Calculated properties

- TiCo6Ge6 (space group P6/mmm): r2SCAN E$_{form}$ -0.14 eV/atom
- SnIn$_4$Sc$_5$ (space group P4/mmm): PBEsol E$_{form}$ -0.52 eV/atom
- MnPb$_2$O$_4$ (space group P4$_2$/mbc): r2SCAN E$_{form}$ -1.58 eV/atom
- monazite-type SrSeO$_4$: LDA E$_{form}$ -1.99 eV/atom; vs experimental value: formation enthalpy = -1143 kJ/mol, or -1.974 eV/atom (298 K)